Simulation summary

## Ia-3 Lu2O3(110) on F-43m ZnS(110)
r²SCAN+rVV10 results
work of separation: 1.50 J/m²
shortest distance across: 1.94 Å
interface dipole: -2.36 eV

## ScZrCS (space group P6<sub>3</sub>mc)
r2SCAN results
absorption of a small sphere in water (400 to 700 nm): 13 μm²/μm³
absorption of a small sphere in water (700 to 1350 nm): 10 μm²/μm³

## HfTi<sub>3</sub>N<sub>2</sub> (space group P-3m1)
r2SCAN results
states at the Fermi level per eV per atom of its element (Hf 5d): 0.82
states at the Fermi level per eV per atom of its element (Ti 3d): 1.27
states at the Fermi level per eV per atom of its element (N 2p): 0.11

## HfTa<sub>2</sub>V<sub>3</sub>C<sub>3</sub> (space group P3m1)
optPBE-vdW results
energy of formation: -0.5 eV/atom

## Zr<sub>3</sub>NiPdAuAl<sub>3</sub> (space group P-6)
r2SCAN results
absorption of a small sphere in water (400 to 700 nm): 15 μm²/μm³
absorption of a small sphere in water (700 to 1350 nm): 4.7 μm²/μm³

## Pnnm RuP2(010) on C2/m As2Te3(001)
r²SCAN+rVV10 with HSE06 band edges results
valence offset (film less substrate): -0.70 eV
conduction offset (film less substrate): -0.32 eV

## Ba<sub>2</sub>InSbO<sub>6</sub> (space group Fm-3m), H<sub>i</sub> defect, under the most favorable growth conditions for the defect
r²SCAN with HSE06 band edges results
formation energy with Fermi level at valence band top (charge +1): -1.31 eV

## ZnSiCO (space group R3m)
HSE06 with spin-orbit coupling where it matters, over all directions results
mean electron mass: 0.32 m_e

## ScNiC2 (space group P4/nmm)
rev-vdW-DF2 results
energy of formation: -0.4 eV/atom

## K<sub>6</sub>AuH<sub>2</sub>F<sub>3</sub> (space group C2/m)
r2SCAN results
volume: 23 Å³/atom

## Cu<sub>4</sub>HfTe<sub>4</sub> (space group I-42m)
r²SCAN and r²SCAN+rVV10 results
static permittivity: 10

## CsSnBiBr<sub>6</sub> (space group P-31c)
HSE06 results
energy relative to the P312 order: -0.178 meV/atom

## Sc<sub>3</sub>Ru<sub>2</sub>Ga (space group P4/mmm)
r2SCAN results
absorption of a small sphere in water (400 to 700 nm): 14 μm²/μm³
absorption of a small sphere in water (700 to 1350 nm): 7.7 μm²/μm³

## ScMgAu2Zn2 (space group P-3m1), (0001) surface, ending in half a plane of Mg over AuZn
r2SCAN results
surface energy: 1.0 J/m2

## BaMn<sub>2</sub>(PO<sub>4</sub>)<sub>2</sub> (space group I4<sub>1</sub>/acd)
HSE06 results
calculated band gap: 5.4 eV

## orthorhombic BeSiN<sub>2</sub> (space group Pna2<sub>1</sub>)
r2SCAN results
rms displacement at 298 K (Be, a): 0.065 Å
rms displacement at 298 K (Be, b): 0.064 Å
rms displacement at 298 K (Be, c): 0.065 Å
rms displacement at 298 K (Si, a): 0.047 Å
rms displacement at 298 K (Si, b): 0.047 Å
rms displacement at 298 K (Si, c): 0.048 Å